Calculated properties

r2SCAN+rVV10 run on R-3c GaF3(11-20) on P42/mnm GeO2(100) finished: work of interfacial separation = 1.83 J/m², minimum interfacial distance = 1.89 Å, dipole-induced potential shift at the interface = 0.986 eV
r2SCAN with HSE06's shift run on melt-quenched amorphous Hf–Al–Si–O–N (22.4 at.% Hf, 9.6 at.% Al, 8 at.% Si, 30 at.% O and 30 at.% N) (remark: a learned potential made the glass) finished: computed Tauc gap = 3.75 eV, n (λ = 633 nm) = 2.212
r2SCAN+rVV10 run on Ba3NI3 (C2/m) finished: average Bader volume of Ba = 30.8 Å3, average Bader volume of N = 22.3 Å3, average Bader volume of I = 55.3 Å3
r2SCAN+rVV10 run on RbYbSiS4 (P212121) finished: energy above hull (E_hull) = 0.0 meV per atom, crystal binding energy relative to isolated atoms = 4.41 eV/atom, mass density = 3.94 g cm⁻³, formation enthalpy with spin-orbit coupling = -1.537 eV/atom